DFT results

When VSnSSe3 [Cm] is calculated with r²SCAN+D3(BJ) (remark: another spin order may be lower), the net magnetisation is 1.02 μB per formula unit.
When VSbS4 [C2/m] is calculated with r²SCAN+rVV10, the magnetic moment is 0.00 μB/formula unit.
We ran r²SCAN+U on La7Mo7O30 [P-1] (remark: the magnetic order is undecided) and found that its total spin moment per formula unit is 3.00 μB.
We ran r2SCAN on CuGa2Si2 [R-3m] and found that its magnetic moment is 0.00 μB/formula unit.
We ran r²SCAN+rVV10 on CuHg2BSe4 [I-42m] and found that its magnetic moment per formula unit is 0.00 μB.
We ran HSE06 on kesterite Cu2CdGeS4 [I-4] and found that its magnetic moment per formula unit is 0.00 μB.
When GeICl [P3m1] is calculated with rev-vdW-DF2, the total magnetic moment is 0.00 μB/formula unit.
When Mn2Ta2O7 [C2/m] is calculated with r2SCAN (remark: not the ground state), the magnetic moment per formula unit is 10.00 μB.
We ran r2SCAN on Hf2FeIr5B2 [P4/mbm] and found that its net magnetisation per formula unit is 3.84 Bohr magnetons.
We ran PBEsol on FeCr2Se4 [Fd-3m] and found that its magnetic moment is 2.13 μB per formula unit.
When Mn2IrO4 [Cmmm] is calculated with HSE06 (remark: another spin order may be lower), the net moment is 9.00 μB/formula unit.
We ran r²SCAN+D4 on delafossite CuTaN2 and found that its net magnetisation per formula unit is 0.00 Bohr magnetons.
When Co3Si2 [P-6m2] is calculated with LDA (remark: another spin order may be lower), the total spin moment is 0.85 μB per formula unit.
When Ga7Al7BiAs13 [R3] is calculated with r²SCANh, the total magnetic moment is 0.00 μB/formula unit.
We ran r2SCAN on Ba4Ce3O9(O2) [P-1] and found that its magnetic moment is 0.00 μB per formula unit.
We ran r²SCAN+rVV10 on Rb3GdI4Br2 [C2] and found that its net moment is 7.0 μB/formula unit.
When V2SSe2 [P-3m1] is calculated with LDA (remark: another spin order may be lower), the magnetic moment is 3.99 μB/formula unit.
We ran r2SCAN on Sr2GaSnN [P2_1/m] and found that its total magnetic moment per formula unit is 0.00 μB.
When AgHg2GaS4 [I-42m] is calculated with r2SCAN, the total magnetic moment is 0.00 μB/formula unit.
We ran PBEsol on HfN [P6_3/mmc] and found that its total spin moment per formula unit is 0.00 μB.
When Zr2WSn [F-43m] is calculated with r2SCAN, the net moment per formula unit is 0.00 μB.
We ran PBE on CrAsO3 [Pnma] and found that its total magnetic moment is 0.00 μB per formula unit.
We ran r²SCAN+rVV10 on WZn3As4 [P-43m] and found that its total spin moment is 0.00 μB per formula unit.
When NaFeGeO4 [Pc] is calculated with r²SCAN+U, the total spin moment per formula unit is 0.00 μB.
When Ir2Cu3Au3Be4 [P4/mmm] is calculated with r2SCAN, the net magnetisation is 0.00 μB per formula unit.
We ran r²SCAN+rVV10 on Cs2Pt4AuP2 [Cmmm] and found that its net moment is 0.00 μB/formula unit.
When UZr2O6 [C2/m] is calculated with PBEsol+SOC (remark: another spin order may be lower), the net magnetic moment is 1.65 μB/formula unit.
When Si7C [P-43m] is calculated with HSE06, the total spin moment is 0.00 μB per formula unit.
When Hf3ZnC2 [P-3m1] is calculated with PBE, the magnetic moment per formula unit is 0.00 μB.
When BaSrIrBiO6 [P1] is calculated with HSEsol (remark: another spin order may be lower), the total spin moment is 2.0 μB per formula unit.
We ran r2SCAN on ZrBe2 [Imma] and found that its magnetic moment is 0.00 μB/formula unit.
When FeAg2CuO4 [P2/m] is calculated with r2SCAN (remark: other calculations of this phase find no net moment), the magnetic moment is 2.96 μB per formula unit.